We ran r2SCAN+rVV10 on non-crystalline germanium silicon zinc titanium oxide (Ge0.73Si0.11Zn0.1Ti0.06O1.9) (remark: a learned potential made the glass) and found that its vibrational entropy at 300 K is 2.30 k_B per atom and its zero-point energy is 80.2 meV/atom.

We ran DFT-r2SCAN on Pd5Cu5Ag2 in P-1 and found that its energy above hull is 62 meV/atom, its cohesive energy is 3.86 eV/atom, its states at Fermi level is 0.31 per eV per atom, its unenhanced Sommerfeld coefficient is 8.9 mJ/(mol K²) and its density is 10.56 g/cm³.

We ran DFT-r2SCAN on Al2 In3 N5 in Imm2, No. 44 and found that its lowest optical phonon at the zone centre (negative if imaginary) is 88.52 cm⁻¹, its mean linear thermal expansion coefficient at 300 K is 3.365 10⁻⁶/K, its mean Grüneisen parameter at 300 K is 0.754, its heat capacity at constant pressure at 300 K is 178.2 J/(mol K) and its entropy at 298.15 K is 174.9 J/(mol K).

When double perovskite NaGdMgWO6 is calculated with DFT-r2SCAN, the vibrational entropy (50 K) is 12 J/(mol K), the vibrational entropy (100 K) is 49 J/(mol K), the vibrational entropy (200 K) is 130 J/(mol K), the vibrational entropy (298 K) is 199 J/(mol K), the vibrational entropy (600 K) is 349 J/(mol K) and the vibrational entropy (1000 K) is 471 J/(mol K).

When a (100)-oriented film of Co2 Hf2 Ir1 (~10 Å thick, indexed on the ordered crystal's axes) is calculated with PBEsol+DMFT, the electronic heat capacity coefficient γ is 37.825 mJ/(mol K²).

We ran DFT-r2SCAN on Sc8 Te3 in C2/m, No. 12 and found that its energy above hull is 0.0 meV/atom, its cohesive energy is 4.31 eV/atom, its states at Fermi level is 0.69 per eV per atom, its unenhanced Sommerfeld coefficient is 17.9 mJ/(mol K²), its density is 4.66 g/cm³ and its formation energy with spin-orbit coupling is -0.756 eV/atom.

When La1 N4 Zn1 Zr2 in Cmcm, No. 63 is calculated with DFT-r2SCAN, the energy above hull is 30 meV/atom, the cohesive energy is 5.97 eV/atom, the states at Fermi level is 0.17 per eV per atom, the unenhanced Sommerfeld coefficient is 3.12 mJ/(mol K²) and the density is 7.01 g/cm³.

We ran DFT-r2SCAN on Cu2 O4 Zn1 in R3m, No. 160 and found that its energy above hull is 85 meV/atom, its cohesive energy is 3.79 eV/atom, its states at Fermi level is 0.43 per eV per atom, its unenhanced Sommerfeld coefficient is 7.07 mJ/(mol K²) and its density is 6.00 g/cm³.